Computed values

DFT (r2SCAN) run on La₃Ru₂Pd₂Ge₄ [Immm] finished: DOS(EF) = 0.55 per eV per atom
DFT (r2SCAN) run on Sr₂PtInO₆ [P2₁/c] (remark: may be too low, without LO-TO splitting) finished: maximum phonon wavenumber = 707 1/cm